Task: estimate the DFT-LDA result for Al2InSe2S2 in Cm (remark: doubtful: it includes the strain energy of another functional's geometry).
Answer: energy of mixing from In3Se2S2 and Al3Se2S2 in the C2/m structure 31.38 meV/atom